First-principles data

orthorhombic barium disilicide | r²SCAN + SOC (remark: The undoped crystal's own electrons and holes change the coefficient by 10 μV/K or more up to 10¹⁸ per cm³ at 900 K, and the second set's often at heavier doping and lower temperature too. Those values hang on the gap, and on giving electrons and holes the same relaxation time. r2SCAN usually makes a gap too narrow. HSE06 gives these bands a gap of 1.28 eV) | undoped Seebeck coefficient at 600 K in the density-of-states scattering model 207 μV K⁻¹ | undoped Seebeck coefficient at 900 K in the density-of-states scattering model 105 μV K⁻¹
BaLaAgTe2Se [Cmcm] | HSE06 + SOC | undoped Seebeck coefficient at 900 K in the density-of-states scattering model -398 μV K⁻¹
CuGaTeSe [I212121] | HSE06 + SOC | undoped Seebeck coefficient at 600 K in the density-of-states scattering model -906 μV K⁻¹ | undoped Seebeck coefficient at 900 K in the density-of-states scattering model -606 μV K⁻¹
MgGaN [P4/nmm] | r²SCAN + SOC (remark: The undoped crystal's own electrons and holes change the coefficient by 10 μV/K or more up to 10²¹ per cm³ at 300 K, up to 10²¹ at 600 K and up to 10²¹ at 900 K, and the second set's often at heavier doping and lower temperature too. Those values, of which some even have their sign reversed, hang on the overlap, and on giving electrons and holes the same relaxation time. r2SCAN can close a real gap) | undoped Seebeck coefficient at 300 K in the density-of-states scattering model -3 μV K⁻¹ | undoped Seebeck coefficient at 600 K in the density-of-states scattering model -5 μV K⁻¹ | undoped Seebeck coefficient at 900 K in the density-of-states scattering model -8 μV K⁻¹
BiSiSe3 [R-3] | HSE06 + SOC | undoped Seebeck coefficient at 600 K in the density-of-states scattering model -441 μV K⁻¹ | undoped Seebeck coefficient at 900 K in the density-of-states scattering model -258 μV K⁻¹
Hg2Ge2AsP3 [C2] | HSE06 + SOC | undoped Seebeck coefficient at 300 K in the density-of-states scattering model -817 μV K⁻¹ | undoped Seebeck coefficient at 600 K in the density-of-states scattering model -409 μV K⁻¹ | undoped Seebeck coefficient at 900 K in the density-of-states scattering model -262 μV K⁻¹
lanthanum trihydride [Fm-3m] | HSE06 + SOC | undoped Seebeck coefficient at 300 K in the density-of-states scattering model 358 μV K⁻¹ | undoped Seebeck coefficient at 600 K in the density-of-states scattering model 219 μV K⁻¹ | undoped Seebeck coefficient at 900 K in the density-of-states scattering model 170 μV K⁻¹
Ba2ZnSbN [P21/m] | r²SCAN + SOC (remark: The undoped crystal's own electrons and holes change the coefficient by 10 μV/K or more up to 10¹⁸ per cm³ at 600 K and up to 10¹⁹ at 900 K, and the second set's often at heavier doping and lower temperature too. Those values hang on the gap, and on giving electrons and holes the same relaxation time. r2SCAN usually makes a gap too narrow. HSE06 gives these bands a gap of 0.96 eV) | undoped Seebeck coefficient at 300 K in the density-of-states scattering model 941 μV K⁻¹ | undoped Seebeck coefficient at 600 K in the density-of-states scattering model 493 μV K⁻¹ | undoped Seebeck coefficient at 900 K in the density-of-states scattering model 352 μV K⁻¹
In3AsSe3 [Pmn21] | r²SCAN + SOC (remark: The undoped crystal's own electrons and holes change the coefficient by 10 μV/K or more up to 10¹⁸ per cm³ at 600 K and up to 10¹⁹ at 900 K, and the second set's often at heavier doping and lower temperature too. Those values, of which some even have their sign reversed, hang on the gap, and on giving electrons and holes the same relaxation time. r2SCAN usually makes a gap too narrow. HSE06 gives these bands a gap of 1.01 eV) | undoped Seebeck coefficient at 300 K in the density-of-states scattering model -889 μV K⁻¹ | undoped Seebeck coefficient at 600 K in the density-of-states scattering model -433 μV K⁻¹ | undoped Seebeck coefficient at 900 K in the density-of-states scattering model -284 μV K⁻¹
antiperovskite Y3AlC | r²SCAN + SOC (remark: The undoped crystal's own electrons and holes change the coefficient by 10 μV/K or more up to 10²⁰ per cm³ at 300 K, up to 10²¹ at 600 K and up to 10²¹ at 900 K, and the second set's often at heavier doping and lower temperature too. Those values, of which some even have their sign reversed, hang on the overlap, and on giving electrons and holes the same relaxation time. r2SCAN can close a real gap. HSE06 gives these bands no gap) | undoped Seebeck coefficient at 300 K in the density-of-states scattering model 7 μV K⁻¹ | undoped Seebeck coefficient at 600 K in the density-of-states scattering model -8 μV K⁻¹ | undoped Seebeck coefficient at 900 K in the density-of-states scattering model -27 μV K⁻¹
half-Heusler TiRhSb [F-43m] | r²SCAN + SOC (remark: The undoped crystal's own electrons and holes change the coefficient by 10 μV/K or more up to 10¹⁹ per cm³ at 900 K, and the second set's often at heavier doping and lower temperature too. Those values hang on the gap, and on giving electrons and holes the same relaxation time) | undoped Seebeck coefficient at 600 K in the density-of-states scattering model -282 μV K⁻¹ | undoped Seebeck coefficient at 900 K in the density-of-states scattering model -70 μV K⁻¹
AgPtF5 [C2/c] | HSE06 + SOC | undoped Seebeck coefficient at 900 K in the density-of-states scattering model -1121 μV K⁻¹